Task: estimate the r²SCAN result for LuYO3 (R3c).
Answer: total magnetic moment 0.00 μB per formula unit

Task: estimate the r²SCAN result for Ta3WC4 (Pm-3m).
Answer: total magnetic moment 0.00 μB per formula unit

Q: What does optB86b-vdW give for Bi4TeSe5 (Pm)?
A: The total magnetic moment is 0.00 μB per formula unit.

Task: estimate the r²SCAN result for FeCoPt2 (P4/mmm).
Answer: total magnetic moment 6.0 μB per formula unit

Task: estimate the GGA-PBEsol result for Sc4O5 (I4/m).
Answer: total magnetic moment 0.00 μB per formula unit

Task: estimate the HSE result for Ir2CoNi (C2/m).
Answer: total magnetic moment 4.33 μB per formula unit

Q: What does r²SCAN give for Ta41Si23 (P422)?
A: The total magnetic moment is 0.00 μB per formula unit.

Task: estimate the HSE12s result for La2Fe17 (R-3m).
Answer: total magnetic moment 47.39 μB per formula unit

Q: What does r²SCAN give for Li3VS4 (I-42m)?
A: The total magnetic moment is 0.00 μB per formula unit.

Q: What does r²SCAN give for CeThN3 (C2/m)?
A: The total magnetic moment is 0.00 μB per formula unit.

Q: What does r2SCAN+rVV10 give for SnAs2S2 (R-3m)?
A: The total magnetic moment is 0.00 μB per formula unit.

Q: What does r²SCAN give for Sm4Fe3PdO12 (P2_1/c) (remark: 4f moments left out)?
A: The total magnetic moment is 0.00 μB per formula unit.

Q: What does r2SCAN+rVV10 give for RbAgZrTeSe2 (Cmcm)?
A: The total magnetic moment is 0.00 μB per formula unit.

Task: estimate the HSE result for ZrMnP (Pnma).
Answer: total magnetic moment 2.37 μB per formula unit

Q: What does r2SCAN+U give for Na2TiIrO6 (P2_1/c)?
A: The total magnetic moment is 0.00 μB per formula unit.

Task: estimate the r²SCAN result for Na14Co2O9 (P-3) (remark: another spin order may be lower).
Answer: total magnetic moment 6.0 μB per formula unit

Task: estimate the r2SCANh result for La11AgTa4O28 (P2/m).
Answer: total magnetic moment 0.00 μB per formula unit

Task: estimate the r2SCAN+rVV10 result for cryolite-type sodium hexafluoroindate.
Answer: total magnetic moment 0.00 μB per formula unit

Q: What does HSE give for Be2SiO4 (I-42d)?
A: The total magnetic moment is 0.00 μB per formula unit.

Q: What does r²SCAN give for ScZr7 (P-6m2)?
A: The total magnetic moment is 0.00 μB per formula unit.

Q: What does r2SCAN+U give for Mg2MnF6 (P-31m)?
A: The total magnetic moment is 0.00 μB per formula unit.

Task: estimate the GGA-PBE result for VPO4 (I-4).
Answer: total magnetic moment 2.00 μB per formula unit

Task: estimate the GGA-PBE result for YTiSi (Pnma).
Answer: total magnetic moment 1.09 μB per formula unit

Task: estimate the r2SCAN+rVV10 result for Cr2SI3 (Ima2).
Answer: total magnetic moment 7.00 μB per formula unit

Q: What does r²SCAN give for Co2NbOsO7 (Cc)?
A: The total magnetic moment is 0.00 μB per formula unit.

Q: What does r²SCAN give for CrFe2As6 (P2/m)?
A: The total magnetic moment is 0.00 μB per formula unit.

Task: estimate the DFT-LDA result for CoPd2InSb (P-6m2) (remark: doubtful).
Answer: total magnetic moment 0.11 μB per formula unit

Q: What does r²SCAN give for Rh2Ni3 (Immm) (remark: doubtful: two programs disagree under PBEsol)?
A: The total magnetic moment is 4.53 μB per formula unit.

Q: What does r²SCAN give for ScMnCoC2 (I-4m2)?
A: The total magnetic moment is 0.00 μB per formula unit.

Q: What does r²SCAN give for Nb6FeRh (Pm-3)?
A: The total magnetic moment is 0.00 μB per formula unit.

Task: estimate the HSEsol result for gadolinium cuprate (I4/mmm) (remark: other calculations of this phase find no net moment).
Answer: total magnetic moment 14.99 μB per formula unit

Q: What does r2SCAN+U give for Ba2Fe2O5 (Cccm)?
A: The total magnetic moment is 0.00 μB per formula unit.